DFT results

compound & space group & method & result \\
\hline
L12 Ni$_3$Si & - & r2SCAN-L & conventional cell volume (Z = 1) 42.30 Å³ \\
CrB-type GaLa & Cmcm & DFT-r2SCAN & conventional cell volume (8 atoms) 224.3 Å³; volume per atom 28.04 Å³ \\
PbGe2SiO8 & P2 & DFT-PBE & conventional cell volume (12 atoms) 122.8 Å³ \\
Ta2WVS8 & Imm2 & DFT (LDA) & conventional cell volume 413.6 Å³; number of formula units Z 2 \\
Sc3Ru2Si3 & Cmcm & DFT-r2SCAN & conventional cell volume (Z = 4) 537.9 Å³ \\
Se$_5$TeTi$_3$ & P31m & rVV10 & conventional cell volume (9 atoms) 211.5 Å³ \\
Zr4Ti4CdAg3 & I4mm & SevenNet-l3i5 (machine-learned potential) & conventional cell volume 471.7 Å³; number of atoms in the cell 24 \\
Al$_2$C$_2$CrTa$_3$ & P3m1 & HSEsol & conventional cell volume (Z = 1) 105.4 Å³ \\